First-principles data

GaN covered by a-In2Ti2O7 | r2SCAN with hybrid band edges (remark: a learned potential made the glass; this method failed a lab check: barrier for electrons) | conduction band offset (CBO, In2Ti2O7 relative to GaN): 0.222 eV
BaSn2VF8 (P-1) | r2SCAN+U | Ba root mean square displacement (1D RMSD) at 298 K: 0.126 angstrom | Sn root mean square displacement (1D RMSD) at 298 K: 0.112 angstrom | V root mean square displacement (1D RMSD) at 298 K: 0.100 angstrom | F root mean square displacement (1D RMSD) at 298 K: 0.140 angstrom
Ba2Pt6GaSb (C2/m) | DFT-r2SCAN | R(450 nm): 53 % | R(550 nm): 54 % | R(633 nm): 52 % | R(650 nm): 52 %
SrCo2(PO4)2 (P-1) | r2SCAN+U | pressure derivative of the band gap: -27.7 meV/GPa | calculated hydrostatic deformation potential of the gap (dE_g/dlnV): 2.29 eV | calculated hydrostatic deformation potential of the lowest direct gap (dE/d ln V): 2.29 eV | fractional change in magnetic moment per fractional change in volume: 0.01 | hydrostatic bulk modulus: 82.7 GPa
FrAg2AuS2 (C2/m) | r2SCAN+rVV10 | occupation n_4d per Ag atom: 9.8 | occupied Ag 4d band center relative to the valence band maximum: -3.89 eV | occupation n_5d per Au atom: 9.6 | occupied Au 5d band center relative to the valence band maximum: -3.56 eV | occupation n_3p per S atom: 4.8 | occupied S 3p band center relative to the valence band maximum: -2.88 eV
Fr2MnTe2S6 (P-3c1) | r2SCAN+rVV10 | mean Bader charge on francium atoms: 0.83 e | mean Bader charge on manganese atoms: 1.30 e | mean Bader charge on tellurium atoms: 1.12 e | mean Bader charge on sulfur atoms: -0.87 e
Li2TiOS2 (P21/c) | DFT-r2SCAN | size of the O NMR quadrupolar coupling C_Q: 0.429 MHz | highest nuclear quadrupole resonance frequency of oxygen: 0.115 MHz
Sc2S2Se (Immm), +4.5% shear strain between [001] and [100] | DFT-r2SCAN (remark: doubtful) | hole effective mass (harmonic mean over directions): 0.364 m₀
La5RuSn2 (Pbam) | DFT-r2SCAN | cell volume per atom: 31.9 A^3/atom
carbon diselenide (Cmce) | HSE06+BSE | binding energy E_b of the lowest-energy direct exciton: 1.344 eV
CaGa2S4 (Fddd), Ca on Ga's site, site 32h at 0.09 0.3 0.25 | r2SCAN with HSE06 band edges (remark: further charges may be stable) | zero-phonon line for electron capture in charge state 0: 2.95 eV | relaxation energy for electron capture in charge state 0: 0.71 eV | average phonon energy for electron capture in charge state 0: 36 meV | lower-bound estimate of the Huang–Rhys parameter S for electron trapping in charge state 0: 19.6 | classical NMP barrier (e⁻ capture, initial charge state 0): 1.75 eV | vertical emission energy for radiative electron capture by the 0 state: 2.24 eV
Tl2Cu2Hf3Se8 (C2/m), (100) surface, ending in Se over Tl | r2SCAN+rVV10 | half the trace of the surface stress tensor (tensile positive): 0.7 N/m
BaTi2Ir2 (I4/mmm) | DFT-HSE06 | lowest ω_opt(Γ) (< 0 if imaginary): 89.83 1/cm
Nb8V (I4/mmm), W(Nb) (14-fold site), 6.25% W substitution | r2SCAN+SOC | density of states within about 0.4 eV of the Fermi energy: 1.328 states/eV per atom
Ba2SiSe2S2 (P21/m) | r2SCAN+rVV10 | vibrational Helmholtz energy A_vib at 50 K: 32 meV/atom | vibrational Helmholtz energy A_vib at 100 K: 26 meV/atom | vibrational Helmholtz energy A_vib at 200 K: 3 meV/atom | vibrational Helmholtz energy A_vib at 298 K: -31 meV/atom | vibrational Helmholtz energy A_vib at 600 K: -177 meV/atom | vibrational Helmholtz energy A_vib at 1000 K: -428 meV/atom
fluorite calcium fluoride, V(F) | DFT-r2SCAN | (+/0) CTL above the VBM: 6.46 eV | (0/−) CTL above the VBM: 7.50 eV
PdNi6 (R-3m) | DFT-PBEsol | lattice parameter a: 2.520 angstrom | unit cell dimension c: 42.47 angstrom
K4CeY3Te8 (R-3m) | r2SCAN+rVV10 | magnetic moment per atom: 0.06 μB per atom
DyCuAl (P-62m) | DFT-r2SCAN (remark: metallic, and in good metals electrons carry most of the heat) | Wiedemann–Franz electronic thermal conductivity at 300 K: 20 W/mK | ratio of bulk to shear moduli (K/G): 2.03 | longitudinal acoustic velocity: 4.47 km/s | shear sound velocity: 2.44 km/s | v_m: 2.72 km/s | Debye temp.: 304 K | lower limit of lattice thermal conductivity: 0.74 W/mK
Sc3IrB7 (Cmcm) | DFT-r2SCAN | compression modulus: 208 GPa
La3Y13O24 (C2), negative charge carriers (e⁻) | r2SCAN with spin–orbit coupling | Seebeck coefficient α for a doping density of 1e+18/cm³ at 900 K: -577 uV/K | Seebeck coefficient α for a doping density of 1e+19/cm³ at 900 K: -379 uV/K | Seebeck coefficient α for a doping density of 1e+20/cm³ at 900 K: -189 uV/K | Seebeck coefficient α for a doping density of 1e+21/cm³ at 900 K: -23 uV/K
Hg2Zn4S3Te3 (P3m1) | PET-OMAD-S (machine-learned potential) | cell volume per atom: 25.5 A^3/atom
non-crystalline N40O20Si40, La(Si) | DFT-HSE06 (remark: this method missed its lab check in oxides; a learned potential made the glass; only 2 of 6 sites gave a value) | standard deviation of the vertical -1 → 0 trap level above the valence band edge, taken over sites: 0.03 eV
zircon-type tantalum borate, mobile holes (h⁺) | HSE06 with spin–orbit coupling | Seebeck coefficient α for a doping density of 1e+18/cm³ at 600 K: 711 uV/K | Seebeck coefficient α for a doping density of 1e+19/cm³ at 600 K: 513 uV/K | Seebeck coefficient α for a doping density of 1e+20/cm³ at 600 K: 316 uV/K | Seebeck coefficient α for a doping density of 1e+21/cm³ at 600 K: 136 uV/K
wurtz-stannite Ag2CdGeS4 | HSE06 with spin–orbit coupling | intrinsic thermopower at 900 K with a scattering rate proportional to the density of states: -977 uV/K
C7H3N4I (P21) | r2SCAN+rVV10 shifted to the HSE06 gap | static refractive index n(0): 1.95 | high-frequency dielectric constant: 3.82 | refractive index at 589 nm: 2.05 | long-wavelength refractive-index anisotropy: 0.452 | birefringence (λ = 589 nm): 0.532 | Abbe number: 13
Na2UB2O7 (C2/c) | DFT-r2SCAN | electric field gradient (EFG) V_zz at boron nuclei: 3.08 ×10²¹ V/m² | asymmetry parameter of the electric field gradient at B: 0.29 | size of the B NMR quadrupolar coupling C_Q: 3.02 MHz | highest nuclear quadrupole resonance frequency of boron: 1.53 MHz
4H-SiC covered by a-Al0.6Dy0.4O1.5 | dielectric-dependent PBE0 (remark: a learned potential made the glass; 4f levels left out) | calculated insulator bandgap E_g: 6.526 eV
Sr2ZrO4 (Pbam), (011) surface | DFT-r2SCAN | surface energy σ: 1.04 J/m^2
Hf3Rh4Si4 (Immm) | DFT-r2SCAN | C11: 282 GPa | C12: 153 GPa | C13: 165 GPa | C22: 344 GPa | C23: 117 GPa | C33: 362 GPa
La2TiPt4Si3 (P-4m2) | DFT-r2SCAN | mean Bader basin volume V_Bader of La: 20.3 Å^3 | mean Bader basin volume V_Bader of Ti: 10.6 Å^3 | mean Bader basin volume V_Bader of Pt: 23.9 Å^3 | mean Bader basin volume V_Bader of Si: 13.3 Å^3
Ag3Ga3Sn (P63/mmc) | DFT-r2SCAN | electric field gradient (EFG) V_zz at silver nuclei: 1.69 ×10²¹ V/m² | asymmetry parameter of the electric field gradient at Ag: 0.75 | electric field gradient (EFG) V_zz at gallium nuclei: -4.15 ×10²¹ V/m² | asymmetry parameter of the electric field gradient at Ga: 0.50 | size of the Ga NMR quadrupolar coupling C_Q: 17.1 MHz | highest nuclear quadrupole resonance frequency of gallium: 8.92 MHz